- Sc4RuCo2Zn (R-3m): PBEsol cell volume (hexagonal axes, Z = 3) 376.1 Å³
- zinc metagermanate (ZnGeO3) (R-3c, #167): HSE06 conventional cell volume (hexagonal axes) 282.9 Å³, number of atoms in the cell 30
- ThSiS (I4/mmm, #139): r²SCAN conventional cell volume 263.3 Å³, number of atoms in the cell 12
- Sr2ZnTeO6 (Fm-3m, #225): PBEsol+U unit-cell volume 486.3 Å³, number of formula units Z 4
- Fr2CrI6 (Fm-3m, #225): r2SCAN+U+rVV10 volume of the conventional unit cell 1485 Å³, number of formula units Z 4, volume per atom 41.26 Å³
- Ca2RuH4 (I4/mmm): r2SCANh cell volume (Z = 8) 721.3 Å³
- zirconium molybdate (ZrMo2O8) (P-3m1, #164): r2SCAN+D3(BJ) unit-cell volume 172.2 Å³, number of formula units Z 1
- Ca2RhAl3 (R-3m, #166): r2SCAN+SOC cell volume V (hexagonal axes) 352.5 Å³, number of atoms in the cell 18, volume per atom 19.58 Å³
- Sr8RuRh3 (Pm-3m, #221): PBEsol volume of the unit cell 369.9 Å³, number of atoms in the cell 12, volume per atom 30.83 Å³
- Ca2CdIBr5 (Cm): PET-OMAD-S+D3(BJ) (machine-learned potential) unit cell volume (18 atoms) 534.9 Å³
- RbAgGaF6 (C2): PET-MAD-S 1.6 (machine-learned potential) unit-cell volume (Z = 2) 321.7 Å³
- Ti10SiSb5 (I422, #97): r²SCAN volume of the conventional unit cell 574.1 Å³, number of formula units Z 2, volume per atom 17.94 Å³